Simulation summary

Within r2SCAN+rVV10 with HSE06 band edges, a Sn atom occupying a Bi lattice site (SnBi) in Bi3GaS6 in Cmc2_1, #36 (Wyckoff site 8b, x = 0.19, y = 0.4, z = 0.07, growth conditions minimizing the defect formation energy) is found to have an E_form at the VBM (q = +1) of -0.46 eV, an E_form at the VBM (q = 0) of 0.77 eV and an E_form at the VBM (q = -1) of 1.77 eV. A Zr atom occupying a La lattice site (ZrLa) in Ca2LaNbO6 in Pc, #7 (at the chemical potential limit most favorable to the defect) was studied in r2SCAN with HSE06 band edges (remark: further charges may be stable), where its E_form at the VBM (q = +1) equals -2.58 eV, its E_form at the VBM (q = 0) equals 1.57 eV and its E_form at the VBM (q = -1) equals 6.68 eV. A Sn antisite on the Cu site (SnCu) in CuAlSnSe4 in I-4, #82 (at the chemical potential limit most favorable to the defect) was studied in r2SCAN+rVV10 with HSE06 band edges (remark: further charges may be stable), where its E_form at the VBM (q = +3) equals 0.26 eV, its E_form at the VBM (q = +2) equals 0.47 eV, its E_form at the VBM (q = +1) equals 0.88 eV and its E_form at the VBM (q = 0) equals 2.44 eV. A Mg antisite on the Al site (MgAl) in Mg3Al14O24 in Cm, #8 (Wyckoff site 4b, x = 0.0, y = 0.25, z = 0.38, growth conditions minimizing the defect formation energy) was studied in r2SCAN with HSE06 band edges (remark: further charges may be stable), where its E_form at the VBM (q = 0) equals 1.09 eV and its E_form at the VBM (q = -1) equals 2.84 eV.